Simulation summary

r2SCAN gives Al3Re on amorphous Al2O3 (remark: a learned potential made the glass) a workfunction of the detached gate metal of 4.081 eV and a rigid work of separation of 1.826 J/m^2.
r2SCAN+U predicts that trigonal BaCrV2O8 in P-3m1 has a ΔE_hull of 53 meV per atom and a calculated density of 3.84 g/cm³.
r2SCAN predicts that tetragonal MnNi6In in P4/mmm has a magnetisation μ0M of 0.80 T and a spin polarisation at the Fermi level of -26 %.
r2SCAN + SOC predicts that conduction electrons in trigonal BaSr2Bi2 in P-3m1 (remark: The undoped crystal's own electrons and holes change the coefficient by 10 μV/K or more up to 10¹⁸ per cm³ at 900 K, and the second set's often at heavier doping and lower temperature too. Those values hang on the gap, and on giving electrons and holes the same relaxation time. r2SCAN usually makes a gap too narrow. HSE06 gives these bands a gap of 1.01 eV) has a (S²σ/τ)_max at T = 300 K of 11 ×10¹⁰ W/(m K² s), a (S²σ/τ)_max at T = 600 K of 31 ×10¹⁰ W/(m K² s) and a (S²σ/τ)_max at T = 900 K of 46 ×10¹⁰ W/(m K² s).
TASK predicts that tetragonal Cd2ZnSeTe2(100) in I-4m2 (8.8 Å film) has a VBM depth below vacuum of 5.57 eV.
r2SCAN predicts that orthorhombic CuSi2P3(100) in Imm2 (CuSi2P3-terminated, with CuSi2P3 beneath) has a specific surface energy of 0.90 J/m^2.
r2SCAN gives L21 Co2TiAl a CIELAB lightness L* of 76, a CIELAB a* of 0.00, a color parameter b* of -4 and a C* value in CIELAB color space of 4.
r2SCAN+rVV10 predicts that hexagonal ordered W0.75Mo0.25SeS in P-6m2 has a bulk modulus divided by modulus of rigidity of 1.40, a speed of longitudinal sound waves of 3.73 km/s, a shear sound velocity of 2.26 km/s, a Debye velocity of 2.50 km/s, a Debye characteristic temperature of 277 K and a κ_min of 0.64 W m⁻¹ K⁻¹.
r2SCAN+rVV10 predicts that monoclinic Sr3Zn2As4 in C2/m has a Sr-4d N(EF) per eV per Sr atom of 0.083, a Zn-3d N(EF) per eV per Zn atom of 0.004, an As-4s N(EF) per eV per As atom of 0.010 and an As-4p N(EF) per eV per As atom of 0.14.
HSE06 gives Cd4SSe2Te in Amm2 (at 4 GPa) a volume of 27.6 Å³ per atom.
r2SCAN gives monoclinic CuP2 in P2_1/c a root-mean-square displacement of Cu along one axis at 0 K of 0.048 Å and a root-mean-square displacement of P along one axis at 0 K of 0.046 Å.
PBEsol gives orthorhombic InGa5P3As3 in Pmm2 a volume of 22.2 Å³ per atom.